trigonal As1 Ga6 P3 Sb2 (No. 156) | LDA | volume of the unit cell: 272.9 Å³ | number of atoms in the cell: 12 | volume per atom: 22.74 Å³
tetragonal Ag1 O1 Rb5 S1 Te1 (No. 99) | PBEsol | volume of the unit cell (9 atoms): 352.9 Å³